r2SCAN gives Sr2Pt2In (C2/c) a shear modulus of 29.4 GPa, an E-modulus of 77.0 GPa, a lateral contraction ratio ν of 0.31, a volumetric mass density of 8.97 g/cc, a B of 66.9 GPa and a universal anisotropy factor A$_{U}$ of 0.18. r2SCAN+rVV10 predicts that La$_{2}$Te$_{2}$S (No. 72) has a shear modulus of 19.9 GPa, an E-modulus of 53.0 GPa, a lateral contraction ratio ν of 0.33, a volumetric mass density of 5.64 g/cc, a B of 51.6 GPa and a universal anisotropy factor A$_{U}$ of 0.85. r2SCAN predicts that Al$_{4}$ZrSc$_{5}$ (No. 123) has a shear modulus of 44.2 GPa, an E-modulus of 112 GPa, a lateral contraction ratio ν of 0.27, a volumetric mass density of 3.49 g/cc, a B of 79.4 GPa and a universal anisotropy factor A$_{U}$ of 5.6. r2SCAN gives PtLa$_{3}$Si$_{2}$ (No. 62) a shear modulus of 29 GPa and an E-modulus of 74 GPa. r2SCAN+rVV10 predicts that Al$_{3}$Si$_{10}$P$_{3}$ (No. 25) has a shear modulus of 60 GPa and an E-modulus of 149 GPa. r2SCAN predicts that Ta$_{2}$HfMgN$_{4}$ (No. 51) has a shear modulus of 216 GPa and an E-modulus of 519 GPa. r2SCAN predicts that Fe$_{3}$Se (No. 59) has a shear modulus of 27 GPa and an E-modulus of 68 GPa. r2SCAN+rVV10 gives MoZrO$_{4}$ (No. 13) a shear modulus of 67 GPa and an E-modulus of 181 GPa.